Calculated properties

| formula | space group | theory | mean distance from the P site to its first shell of neighbours [Å] |
|---|---|---|---|
| monoclinic PS2 | C2/m, no. 12 | HSE06+D3 | 2.080 |